crystal	space group	system	method	density of states within about 0.4 eV of the Fermi energy [states/eV per atom]	spin polarization near the Fermi level [%]	largest local magnetic moment (spin contribution) [μB]
hcp Co	P63/mmc	Be substituting for Co, 1 in 36	r2SCAN+rVV10	0.840	-65.97	1.849